Calculated properties

## Ga4Al3N7 [R3m]
PBEsol results
cell volume V (hexagonal axes, Z = 3): 374.6 Å³

## CuInO3 [R3m]
PBEsol results
cell volume V (hexagonal axes, 15 atoms): 169.8 Å³

## Y8Ge3Se5 [R-3m]
PET-OMat-S (machine-learned potential) results
cell volume V (hexagonal axes): 1193 Å³
number of atoms in the cell: 48

## LiBaGaSb2 [I-4m2]
MACE-MPA-0 (machine-learned potential) results
cell volume V (10 atoms): 285.9 Å³

## Mg5Cd3S8 [Cmm2]
PBEsol results
cell volume V: 747.0 Å³
number of atoms in the cell: 32
volume per atom: 23.34 Å³

## ZrSeS4 [P2/m]
HSE06+D3(BJ) results
cell volume V (6 atoms): 125.0 Å³

## Lu2Ge2O7 [P43212]
r2SCAN+D3(BJ)-ATM results
cell volume V (Z = 4): 550.2 Å³

## CsAgZrSe2S [P2_1/m]
r2SCAN+rVV10 results
cell volume V: 331.0 Å³
number of formula units Z: 2

## GdSbBr6 [R3]
r2SCAN+rVV10 results
cell volume V (hexagonal axes): 823.0 Å³
number of atoms in the cell: 24

## TaP2 [P-1]
GAM results
cell volume V (Z = 2): 88.88 Å³
volume per atom: 14.81 Å³

## Ba4Nb2O9 [P6_3/m]
r2SCAN results
cell volume V (Z = 2): 531.3 Å³

## HfCoGe2 [P4/nmm]
r2SCAN+rVV10 results
cell volume V: 123.6 Å³
number of atoms in the cell: 8

## tellurium disulfide [P6_3/mmc]
HSE06+D3(BJ) results
cell volume V: 138.5 Å³
number of atoms in the cell: 6

## Na2H2SbI [Pm]
PBEsol results
cell volume V: 134.4 Å³
number of atoms in the cell: 6

## Pd5Ni [P4/mmm]
OFR2 results
cell volume V (6 atoms): 84.04 Å³

## Ca3HgBr8 [R-3m]
r2SCAN+rVV10 results
cell volume V (hexagonal axes, 36 atoms): 1134 Å³

## TiTaSi2 [P2/m]
PET-OMat-S (machine-learned potential) results
cell volume V (Z = 1): 62.50 Å³

## NiGaTe2 [P3m1]
r2SCAN+rVV10 results
cell volume V: 485.2 Å³
number of formula units Z: 5
volume per atom: 24.26 Å³

## CaNi5AlGa [Cmcm]
r2SCAN results
cell volume V (32 atoms): 415.2 Å³

## Mg2Pb3GeSn2S8 [C2/m]
r2SCAN results
cell volume V (32 atoms): 742.3 Å³

## Hg2Cd2Se3Te [Pm]
PBEsol results
cell volume V: 239.4 Å³
number of formula units Z: 1

## HfTaMoC3 [C2]
vdW-DF-cx results
cell volume V: 134.1 Å³
number of formula units Z: 2

## AuPd3 [I4/mmm]
AM05 results
cell volume V (8 atoms): 120.5 Å³

## CoCu2 [I4/mmm]
MEAM (force field) results
cell volume V (Z = 2): 70.10 Å³